Computed values

Within r²SCAN+rVV10, RbSr2PuBr8 in P2/m is found to have an electron mass (at 3° from [101]) of 15 m_e.
cubic intermetallic CaLaCuIn in No. 216 was studied in DFT (r2SCAN), where its formation energy equals -0.33 eV per atom.
The (111) face of half-Heusler IrSbTi (Sb termination above Ir) was studied in DFT (r2SCAN), where its work function equals 4.58 eV.
monoclinic Sr2YWO6 (strontium yttrium tungsten oxide) in No. 12 was studied in r²SCAN+U, where its elastic constant (C46) equals -12.0 GPa.
Within DFT (r2SCAN), titanite-type AlCaFO4Si is found to have a hole mass (at 12° from the normal to the bc plane) of 2.1 m_e, a hole mass (along b) of 5.6 m_e and a hole mass (at 12° from c) of 7.6 m_e.
Within r²SCAN+rVV10, C17H14O6 in P-1 is found to have a hole mass (along b) of 5.0 m_e.
cubic NbRhGe (niobium rhodium germanide) in No. 216 was studied in DFT (PBEsol), where its lowest optical phonon at the zone centre (negative if imaginary) equals 203.2 cm⁻¹ and its birefringence (extraordinary less ordinary index) equals 0.000.
Within DFT (r2SCAN), tetragonal intermetallic InGa2Sn2 in No. 127 is found to have a field gradient Vzz (In) of -3.34 ×10²¹ V/m², a field gradient's asymmetry (In) of 0.00, a quadrupole coupling size (In) of 62.4 MHz, a highest NQR line (In) of 10.4 MHz, a field gradient Vzz (Ga) of -2.49 ×10²¹ V/m² and a field gradient's asymmetry (Ga) of 0.27.